Simulation summary

BaPt2Ga5 (Immm)
functional: r2SCAN meta-GGA
L* (CIELAB colour): 84
CIELAB a* (+ red, − green): 0.00
b*: 9
CIE 1976 a,b chroma: 9

ScNi5Zn7 (Imm2)
functional: r2SCAN meta-GGA
L* (CIELAB colour): 81
CIELAB a* (+ red, − green): 2
b*: 3
CIE 1976 a,b chroma: 4

Mg3PdSn (Pmma)
functional: r2SCAN meta-GGA
L* (CIELAB colour): 87
CIELAB a* (+ red, − green): 0.00
b*: -1
CIE 1976 a,b chroma: 1

Sr4Fe3InO12 (Im-3m)
functional: r2SCAN+U
L* (CIELAB colour): 53
CIELAB a* (+ red, − green): 5
b*: -24
CIE 1976 a,b chroma: 24

BaSn (I4_1/amd)
functional: r2SCAN meta-GGA
L* (CIELAB colour): 71
CIELAB a* (+ red, − green): 4
b*: -7
CIE 1976 a,b chroma: 8

Ag5BiS5 (C2/m)
functional: r2SCAN meta-GGA
L* (CIELAB colour): 61
CIELAB a* (+ red, − green): -6
b*: -3
CIE 1976 a,b chroma: 7

LaSc4In5 (P4/mmm)
functional: r2SCAN meta-GGA
L* (CIELAB colour): 79
CIELAB a* (+ red, − green): 3
b*: 0.00
CIE 1976 a,b chroma: 3

Ni2CuAl (P4/mmm)
functional: r2SCAN meta-GGA
L* (CIELAB colour): 81
CIELAB a* (+ red, − green): 2
b*: 4
CIE 1976 a,b chroma: 5

Ca5Au6Zn (Immm)
functional: r2SCAN meta-GGA
L* (CIELAB colour): 82
CIELAB a* (+ red, − green): -1
b*: 3
CIE 1976 a,b chroma: 3

NaVSe2 (R-3m)
functional: r2SCAN meta-GGA
L* (CIELAB colour): 60
CIELAB a* (+ red, − green): 0.00
b*: -2
CIE 1976 a,b chroma: 2

Nb2WFe (P4/mmm)
functional: r2SCAN meta-GGA
L* (CIELAB colour): 81
CIELAB a* (+ red, − green): -1
b*: 0.00
CIE 1976 a,b chroma: 1

Mg3Ga2Al (Ibam)
functional: r2SCAN meta-GGA
L* (CIELAB colour): 89
CIELAB a* (+ red, − green): -1
b*: -2
CIE 1976 a,b chroma: 2